Q: What does r2SCAN give for LaNiRuGe2 [I-4m2]?
A: The unit cell volume (10 atoms) is 181.0 Å³.

Task: estimate the PET-MAD-S 1.6 (machine-learned potential) result for Cl6In2PbSr [R3].
Answer: unit cell volume (hexagonal axes, Z = 3) 1012 Å³

Task: estimate the PBEsol result for Nb2CAs MAX phase [P63/mmc].
Answer: unit cell volume (8 atoms) 112.2 Å³

Q: What does GFN1-xTB (tight binding) give for InN [F-43m]?
A: The unit cell volume (Z = 4) is 139.3 Å³.

Task: estimate the r2SCAN result for InTa7 [Fm-3m].
Answer: unit cell volume 594.9 Å³, number of atoms in the cell 32 and volume per atom 18.59 Å³

Task: estimate the r2SCAN result for InGa3 [Fm-3m].
Answer: unit cell volume 325.8 Å³ and number of formula units Z 4

Task: estimate the SevenNet-0 (machine-learned potential) result for AgIn3Sb2Te2 [P-4m2].
Answer: unit cell volume (Z = 1) 288.3 Å³ and volume per atom 36.04 Å³

Task: estimate the r2SCAN result for Cr3La [Cmcm].
Answer: unit cell volume 1633 Å³ and number of atoms in the cell 80

Q: What does vdW-DF-C09 give for Cd3MgS3Se [Cm]?
A: The unit cell volume is 400.1 Å³ and the number of formula units Z is 2.

Q: What does r2SCAN give for NiSi [I41/amd]?
A: The unit cell volume is 87.88 Å³ and the number of atoms in the cell is 8.

Task: estimate the r2SCAN+U result for FeGaMo2Ni2O8 [Pmma].
Answer: unit cell volume 309.1 Å³ and number of atoms in the cell 28

Q: What does PBEsol give for NNbTa [P31m]?
A: The unit cell volume (Z = 3) is 118.3 Å³.

Q: What does LDA give for BaSnS2 [P21/c]?
A: The unit cell volume (Z = 4) is 433.3 Å³.

Task: estimate the PBE result for AlAs4Ga3 [P3m1].
Answer: unit cell volume (8 atoms) 189.5 Å³

Q: What does EAM (force field) give for CoFePt2 [Fm-3m] (remark: not the ground state)?
A: The unit cell volume (16 atoms) is 197.8 Å³.

Task: estimate the r2SCAN+U result for anatase O2Ti.
Answer: unit cell volume 137.6 Å³ and number of atoms in the cell 12